First-principles data

| Compound | Space group | Case | measured | Functional | Remark | Result |
|---|---|---|---|---|---|---|
| ZnTe (100) on top of Si (100) | - | - | the interface of Si with ZnTe: valence band offset = 0.85 eV (Si's edge is the higher, amorphous Si on cleaved ZnTe, photoemission), conduction band offset = 0.3 eV (in size, amorphous Si on cleaved ZnTe, photoemission) | r2SCAN+rVV10 with HSE06 band edges | - | valence band offset of the film with respect to the substrate -0.574 eV; conduction band offset of the film with respect to the substrate 0.344 eV |
| Rb4Ca3Br10 | I4/mmm | - | - | r2SCAN+rVV10 | - | V/N 36.5 A^3/atom |
| SrZnGe3 | I4mm | - | - | r2SCAN | - | V/N 21.4 A^3/atom |
| PdBe3 | I4/mmm | (213) surface | - | r2SCAN | - | work function 4.80 eV |
| BiScS3 | R3c | at 300 K | - | r2SCAN | - | κ_ph 2.2 W m-1 K-1; lattice thermal conductivity κ_pure of isotopically pure material 2.2 W m-1 K-1; κ_L at 100 nm grain size 1.5 W m-1 K-1; phonon thermal diffusivity D_ph 1.4 mm²/s; constant-volume heat capacity 1.60 MJ/(m³ K); heat-capacity-weighted anharmonic linewidth (% of frequency) 3.8 |
| In₄Pd₅Ba₂ | No. 69 | - | - | r2SCAN | - | electronic DOS at the Fermi energy 0.43 per eV per atom |
| Pr2Ta2O7Cl2 | C2/m | (40-1) surface, ending in Cl over O | - | r2SCAN | - | E_surf 0.83 J/m² |
| CaB₂O₄ (001)/SrBi₂O₄ (100) | - | - | - | r2SCAN+rVV10 | - | work of separation 0.30 J/m²; shortest interatomic distance across the interface 2.70 angstrom; interfacial dipole energy 0.69 eV |
| CsI₅ | No. 63 | - | - | G0W0 with spin-orbit coupling | - | theoretical band gap E_g 2.37 eV |
| WBa₂O₅ | No. 62 | inner-shell 1s electrons of O atoms, reference: IrO2, in space group 136 | - | r2SCAN | - | E_B measured from E_VBM 527.89 eV; core-level shift -2.11 eV; initial-state term of the binding energy shift ΔE_B -3.42 eV; BE shift due to core-hole screening 1.31 eV |
| Y2Ag4Zn3 | Fmmm | - | - | r2SCAN | - | real permittivity ε′ at 633 nm -8.1; absorptive part ε_2 of the complex permittivity for 633 nm light 11 |
| CaSrRb₂AsP | No. 6 | m/n superlattice, m = 2, n = 2 | - | r2SCAN | - | direction-averaged hole mass m_h (harmonic mean) 1.118 m₀; VRH shear modulus G 10.08 GPa; isotropic Young's modulus in the Voigt–Reuss–Hill (VRH) scheme 26.25 GPa; Poisson's ratio (Voigt–Reuss–Hill average) 0.302; longitudinal wave velocity of the polycrystalline aggregate 3.394 km/s; transverse wave speed c_T in a polycrystalline solid 1.809 km/s |
| In₅Ti₃ | No. 47 | - | - | HSE06 | - | electronic density of states near the Fermi level (within about 0.2 eV) 0.407 states/eV per atom; VRH shear modulus G 53.43 GPa; isotropic Young's modulus in the Voigt–Reuss–Hill (VRH) scheme 135.0 GPa; Poisson's ratio (Voigt–Reuss–Hill average) 0.264; longitudinal wave velocity of the polycrystalline aggregate 4.706 km/s; transverse wave speed c_T in a polycrystalline solid 2.667 km/s |
| InCo₃Ti₂ | No. 123 | - | - | r2SCAN | - | plasma frequency 3.12 eV; rms electron group velocity at E_F 4.09 ×10⁵ m/s; electrical resistivity times electron MFP 24.1 ×10⁻¹⁶ Ω m²; smallest principal plasma frequency 1.37 eV; largest principal plasma frequency 3.70 eV; ρ × λ (best axis) 17.4 ×10⁻¹⁶ Ω m² |
| Pd₅YLaSi₂ | No. 123 | - | - | r2SCAN | - | plasma frequency 3.37 eV; rms electron group velocity at E_F 4.80 ×10⁵ m/s; electrical resistivity times electron MFP 22.4 ×10⁻¹⁶ Ω m²; smallest principal plasma frequency 3.19 eV; largest principal plasma frequency 3.45 eV; ρ × λ (best axis) 20.8 ×10⁻¹⁶ Ω m² |
| AlIn₂As₃ | No. 119 | at 600 kelvin | - | r2SCAN+rVV10 | - | phonon frequency at 50% of cumulative κ_lat (grain size 100 nm) 55 cm^-1; phonon frequency at 90% of cumulative κ_lat (grain size 100 nm) 131 cm^-1 |
| NbO-type ReN | - | - | - | r2SCAN | - | V/N 11.0 A^3/atom |
| ordered AlAs₀.₅P₀.₅ | No. 115 | V_P[0] center, P-rich chemical potentials | - | r2SCAN | - | ΔE_f without atomic relaxation 4.98 eV; ΔM_tot 1 Bohr magnetons |
| Pt₃NiSi₄ | No. 11 | P in dilute solid solution | - | r2SCAN | it replaces Si | E_sol at the solubility limit 0.84 eV; solute-induced volume change 0.7 Å³ per solute atom |
| AlFe₅ | No. 65 | - | - | r2SCAN | - | saturation magnetisation μ_0M_s 2.05 T; degree of spin polarisation at the Fermi energy -31 % |
| MnBa₂TeSe₂ | No. 62 | - | - | r2SCAN+rVV10 and PBEsol+U | - | clamped-ion dielectric permittivity ε(∞) 6.37; ionic dielectric constant 5.58; refr. index 2.52; birefringence δ 0.049; below-gap reflectance 0.187; electronic polarizability 29.4 Å³ per formula unit |
| CsCe2Br6 | P-31m | - | - | r2SCAN+U | - | Br 4p orbital occupancy per atom 5.5; mean energy of the filled bromine 4p states measured from the valence band edge -5.30 eV |
| AuCuPd₄ | No. 123 | - | - | r2SCAN | - | mean atoms-in-molecules (AIM) basin volume for Pd 15.2 Å3; mean atoms-in-molecules (AIM) basin volume for Cu 10.9 Å3; mean atoms-in-molecules (AIM) basin volume for Au 16.9 Å3 |
| wurtzite AlN | P63mc | O on N's site next to interstitial N | - | HSE06 | - | pairing energy (Fermi energy at mid-gap, isolated defects minus complex) 1.26 eV; pairing energy (neutral pair from neutral constituents, isolated defects minus complex) 3.86 eV |